First-principles data

* F4InSn (#2): r²SCAN convex hull distance ΔE_hull 139 meV/atom, cohesive energy per atom 3.86 eV atom⁻¹, volumetric mass density 4.67 g/cm3, ΔEf with SOC -2.324 eV atom⁻¹
* CsO9P3Zn (#146): r²SCAN convex hull distance ΔE_hull 0.0 meV/atom, cohesive energy per atom 5.01 eV atom⁻¹, volumetric mass density 3.16 g/cm3
* CrSe2 (R3m): r²SCAN+rVV10 convex hull distance ΔE_hull 151 meV/atom, cohesive energy per atom 3.59 eV atom⁻¹, volumetric mass density 5.75 g/cm3
* Ca2LiP3Zn2 (#194): r²SCAN convex hull distance ΔE_hull 21 meV/atom, cohesive energy per atom 3.31 eV atom⁻¹, volumetric mass density 3.38 g/cm3
* C18H12CrN3O2 (P-1): r²SCAN+rVV10 convex hull distance ΔE_hull 242 meV/atom, cohesive energy per atom 5.41 eV atom⁻¹, volumetric mass density 1.68 g/cm3
* Ba3Cu3InO12Sc3 (#23): r²SCAN+U convex hull distance ΔE_hull 0.0 meV/atom, volumetric mass density 5.75 g/cm3
* C13H10O3 (#2): r²SCAN+rVV10 convex hull distance ΔE_hull 202 meV/atom, cohesive energy per atom 5.30 eV atom⁻¹, volumetric mass density 1.51 g/cm3
* Cs3LaU2O9 (P-3m1): r²SCAN convex hull distance ΔE_hull 60 meV/atom, cohesive energy per atom 5.86 eV atom⁻¹, volumetric mass density 7.23 g/cm3, ΔEf with SOC -3.061 eV atom⁻¹
* FrLuTe3Zn (#63): r²SCAN+rVV10 convex hull distance ΔE_hull 0.0 meV/atom, volumetric mass density 6.61 g/cm3, ΔEf with SOC -1.226 eV atom⁻¹
* Cl6Cs2Cu2Mn (#12): r²SCAN+U+rVV10 convex hull distance ΔE_hull 35 meV/atom, volumetric mass density 3.84 g/cm3
* N6Na3Pa2Ta (#12): r²SCAN convex hull distance ΔE_hull 31 meV/atom, cohesive energy per atom 5.69 eV atom⁻¹, volumetric mass density 7.72 g/cm3, ΔEf with SOC -1.313 eV atom⁻¹
* I4K2Pd (#139): r²SCAN+rVV10 convex hull distance ΔE_hull 37 meV/atom, cohesive energy per atom 2.78 eV atom⁻¹, volumetric mass density 4.05 g/cm3, ΔEf with SOC -1.033 eV atom⁻¹
* C6F4N3S2 (#15): r²SCAN+rVV10 convex hull distance ΔE_hull 305 meV/atom, cohesive energy per atom 5.07 eV atom⁻¹, volumetric mass density 2.23 g/cm3
* C4H9NO4S (Pc): r²SCAN+rVV10 convex hull distance ΔE_hull 98 meV/atom, cohesive energy per atom 4.37 eV atom⁻¹, volumetric mass density 1.59 g/cm3
* Br9Cs3Mn2Sn (#164): r²SCAN+U+rVV10 convex hull distance ΔE_hull 20 meV/atom, volumetric mass density 4.47 g/cm3, ΔEf with SOC -1.522 eV atom⁻¹
* Na2UPuN4 (P2/m): r²SCAN convex hull distance ΔE_hull 0.0 meV/atom, cohesive energy per atom 4.92 eV atom⁻¹, volumetric mass density 8.15 g/cm3
* Dy2K3O6Pr (#12): r²SCAN (remark: 4f levels left out) convex hull distance ΔE_hull 9 meV/atom, volumetric mass density 5.63 g/cm3
* CaN2F2 (C2/m): r²SCAN+rVV10 convex hull distance ΔE_hull 123 meV/atom, cohesive energy per atom 5.18 eV atom⁻¹, volumetric mass density 2.12 g/cm3
* RaNH (I4mm): r²SCAN convex hull distance ΔE_hull 0.0 meV/atom, cohesive energy per atom 3.47 eV atom⁻¹, volumetric mass density 6.94 g/cm3, ΔEf with SOC -0.607 eV atom⁻¹
* Cs2GaSb2 (#62): r²SCAN+rVV10 convex hull distance ΔE_hull 0.0 meV/atom, cohesive energy per atom 2.62 eV atom⁻¹, volumetric mass density 4.60 g/cm3, ΔEf with SOC -0.587 eV atom⁻¹
* C21H13NOS2 (#2): r²SCAN+rVV10 convex hull distance ΔE_hull 242 meV/atom, cohesive energy per atom 5.38 eV atom⁻¹, volumetric mass density 1.53 g/cm3
* C14H10N2OS (#7): r²SCAN+rVV10 convex hull distance ΔE_hull 222 meV/atom, cohesive energy per atom 5.28 eV atom⁻¹, volumetric mass density 1.50 g/cm3
* AgI3Rb2 (#62): r²SCAN+rVV10 convex hull distance ΔE_hull 0.0 meV/atom, cohesive energy per atom 2.78 eV atom⁻¹, volumetric mass density 4.47 g/cm3, ΔEf with SOC -1.235 eV atom⁻¹; vs expt.: density 4.23 g/cm³ (K2AgI3 type, single crystal, measured density)
* CrLiMnO24P6Ti3 (#146): r²SCAN+U convex hull distance ΔE_hull 1 meV/atom, volumetric mass density 3.12 g/cm3
* KNaPo (#62): r²SCAN+rVV10 convex hull distance ΔE_hull 0.0 meV/atom, cohesive energy per atom 2.56 eV atom⁻¹, volumetric mass density 4.22 g/cm3, ΔEf with SOC -0.988 eV atom⁻¹
* Li2CdIrF8 (Cmmm): r²SCAN convex hull distance ΔE_hull 59 meV/atom, cohesive energy per atom 3.90 eV atom⁻¹, volumetric mass density 5.34 g/cm3, ΔEf with SOC -2.381 eV atom⁻¹
* Rb2LaGdO4 (P-3m1): r²SCAN convex hull distance ΔE_hull 18 meV/atom, cohesive energy per atom 5.43 eV atom⁻¹, volumetric mass density 5.89 g/cm3
* C26H29HgNO3 (#1): r²SCAN+rVV10 convex hull distance ΔE_hull 208 meV/atom, cohesive energy per atom 4.79 eV atom⁻¹, volumetric mass density 1.88 g/cm3, ΔEf with SOC -0.086 eV atom⁻¹
* CoMg30O32Y (#123): r²SCAN+U convex hull distance ΔE_hull 50 meV/atom, volumetric mass density 3.78 g/cm3
* SrBiSe3 (P212121): r²SCAN+rVV10 convex hull distance ΔE_hull 0.0 meV/atom, cohesive energy per atom 3.71 eV atom⁻¹, volumetric mass density 6.32 g/cm3, ΔEf with SOC -1.142 eV atom⁻¹
* AcK3La2S6 (#12): r²SCAN+rVV10 convex hull distance ΔE_hull 2 meV/atom, cohesive energy per atom 4.99 eV atom⁻¹, volumetric mass density 3.84 g/cm3, ΔEf with SOC -2.198 eV atom⁻¹
* Br8Ga2NpPb (#10): r²SCAN+rVV10 convex hull distance ΔE_hull 154 meV/atom, cohesive energy per atom 3.24 eV atom⁻¹, volumetric mass density 4.87 g/cm3, ΔEf with SOC -1.048 eV atom⁻¹